(10-12) Mo2ZnBaO8 surface in P-3m1, top layer a half-occupied layer of O, then a half-occupied layer of O and MoO2, from the bulk band edges by r²SCAN → surface EA 3.2 eV
InGa3Se3S, neutral Se vacancy (next to 3 Ga) in a sheet, 48-atom cell by r2SCAN+D3(BJ) (remark: doubtful) → EA 4.4 eV
(20-1) X2-erbium monosilicate surface in C2/c, top layer O, then O, from the bulk band edges by r²SCAN (remark: 4f levels left out) → surface EA 1.4 eV
BaAl2O4 in P212121, (101) surface, ending in Ba4O4 over O, from the bulk band edges by HSE → surface EA 0.1 eV
Th2S2SeH2, two-dimensional structure by HSE12 → EA 4.1 eV
(101) SnNiMgO4 surface in Imma, top layer a half-occupied layer of Ni, then Mg, from the bulk band edges by r2SCAN+U → surface EA 2.2 eV
KBaAsO4 in Pnma, (210) surface, ending in O over O, from the bulk band edges by r²SCAN → surface EA 1.6 eV
(001) Co2K6O7 surface in P21/c, top layer O, then K and CoO, from the bulk band edges by HSE → surface EA 1.8 eV